Calculated properties

compound, symmetry, functional, result
tetragonal Al2PSb, P-4m2, DFT (LDA), cell volume (4 atoms) 95.65 Å³; volume per atom 23.91 Å³
tetragonal SrTiO3, I4/mcm, DFT-r2SCAN, cell volume 238.3 Å³; number of formula units Z 4
tetragonal YOs2GeP, I4mm, DFT-HSE06, cell volume (10 atoms) 165.7 Å³
orthorhombic lead zinc mercury telluride PbZnHgTe3, Imm2, DFT-r2SCAN, cell volume 439.3 Å³; number of atoms in the cell 12
trigonal cesium palladium nickel hydride Cs2PdNiH6, P-3m1, DFT-PBEsol, cell volume (Z = 1) 162.6 Å³
orthorhombic cesium barium strontium germanide CsBaSr2Ge4, Pmmn, DFT-r2SCAN, cell volume 518.6 Å³; number of formula units Z 2
cubic hafnium niobium oxide Hf3NbO8, Pm-3m, PBE+U, cell volume (12 atoms) 129.3 Å³
monoclinic chromium manganese silicide Cr8Mn4Si23, C2, DFT-r2SCAN, cell volume (Z = 2) 812.7 Å³; volume per atom 11.61 Å³
Mg6S5Se, P-3m1, r²SCAN+SOC, cell volume 216.9 Å³; number of atoms in the cell 12; volume per atom 18.07 Å³
trigonal tin lead germanide SnPbGe2, P3m1, rev-vdW-DF2, cell volume (12 atoms) 386.3 Å³
trigonal indium gallium nitride InGaN2, P3m1, GFN1-xTB (tight binding), cell volume (4 atoms) 59.94 Å³
tetragonal La2NHTe, I-4m2, DFT-r2SCAN, cell volume 220.4 Å³; number of atoms in the cell 10